Calculated properties

ordered Mg₀.₇₅Zn₀.₂₅Se (P4̄3m, No. 215), conduction electrons
functional: r²SCAN with spin–orbit coupling
Seebeck coefficient at 600 K (doping 1e+18 per cm³): -379 μV/K
Seebeck coefficient at 600 K (doping 1e+19 per cm³): -191 μV/K
Seebeck coefficient at 600 K (doping 1e+20 per cm³): -62 μV/K

PtCa₂SrBa (P4/mmm, No. 123)
functional: r2SCAN
states at the Fermi level: 0.66 per eV per atom

BaLaMnO4 (I4mm)
functional: r2SCAN
lowest optical phonon at the zone centre (negative if imaginary): 89.53 cm⁻¹

ScVO₈Se₂ (P2₁/c, No. 14), nitrogen-for-oxygen substitution, site 4e at 0.5 0.57 0.97, in the growth that favours it most
functional: r²SCAN with HSE06 band edges
formation energy with Fermi level in mid gap: 3.80 eV

SnTmCsCl₆ (P312, No. 149)
functional: r²SCAN+rVV10
hole mass (in the ab plane): 8.2 m_e
hole mass (along c): 37 m_e

V₂ZnSrO₇ (P2₁/c, No. 14), (100) slab, top layer O, then O and SrZnVO₂, from the bulk band edges
functional: HSE06
surface ionization energy: 8.4 eV

BaCaAg2Zn2 (P-3m1)
functional: LDA
density of states within about 0.2 eV of the Fermi level: 0.606 states/eV per atom

Y₃La₄CaSe₈ (R3̄m, No. 166)
functional: r²SCAN+rVV10
unscreened plasma energy of free electrons: 4.44 eV
least unscreened plasma energy over polarisations: 4.37 eV
lowest plasmon: 11.50 eV
plasmonic quality −ε1/ε2 at 633 nm: 0.46
sunlight absorbed by an opaque piece: 42 %
daylight through a 10 nm film: 72 %